Computed values

Task: estimate the r2SCAN meta-GGA result for MnAlB4 in Pbam, No. 55.
Answer: net moment per formula unit 0.00 μB

Q: What does DFT (PBEsol) give for NbVAu8 in Cmmm?
A: The total spin moment is 0.00 μB/formula unit.

Q: What does revPBE give for Fe3Co2Pd in P4/mmm, No. 123 (remark: another spin order may be lower)?
A: The total magnetic moment is 12.36 μB/formula unit.

Q: What does r2SCAN meta-GGA give for GdCoSi3 in I4mm, No. 107?
A: The total magnetic moment is 0.00 μB per formula unit.